compound	space group	theory	remark	result
In3Ga2AlSb6	P3m1	PBE	-	volume of the unit cell 399.5 Å³; number of formula units Z 1
PtPdSi2	Cc	PET-MAD-S 1.6 (machine-learned potential)	-	cell volume V (Z = 8) 477.2 Å³
hcp Zn	-	r2SCAN	doubtful: the k-mesh, or the interpolation on it, may be too coarse	cell volume V (2 atoms) 28.40 Å³
ordered Ga0.6Al0.4As	I-4m2	GFN1-xTB (tight binding)	-	volume of the conventional unit cell 461.3 Å³; number of atoms in the cell 20; volume per atom 23.07 Å³
Mo3InTe3	P6_3/m	r2SCAN	-	cell volume (Z = 2) 367.8 Å³; volume per atom 26.27 Å³
CsInSnF6	P312	HSE06	-	volume of the conventional unit cell (9 atoms) 215.3 Å³
Y7NiNb8O32	P1	r2SCANh	-	unit cell volume (48 atoms) 581.3 Å³
RbLiSi2O5	Cc	r2SCAN	-	unit cell volume 615.2 Å³; number of formula units Z 4
In2MnZr2Se6	C2/m	SevenNet-0 (machine-learned potential)	-	volume of the unit cell (22 atoms) 601.8 Å³
AgPdInO4	Imma	r2SCAN	-	volume of the unit cell (28 atoms) 369.3 Å³
Mn2Rh2BiSb	P-4m2	SevenNet-l3i5 (machine-learned potential)	-	unit-cell volume (6 atoms) 118.0 Å³
zircon-type ZrSiO4	-	LDA	-	volume of the unit cell 255.9 Å³; number of formula units Z 4; volume per atom 10.66 Å³
Zr2BC	Amm2	rVV10	-	unit cell volume (8 atoms) 103.9 Å³; volume per atom 12.99 Å³
In5GaAl2N4P4	Pm	PET-OMAD-S (machine-learned potential)	-	conventional cell volume 292.2 Å³; number of formula units Z 1
Pb4SnS3Te2	I4mm	r2SCAN	-	unit cell volume (20 atoms) 593.8 Å³
MnGeF6	Fm-3m	r2SCAN+U	-	conventional cell volume (Z = 4) 474.9 Å³; volume per atom 14.84 Å³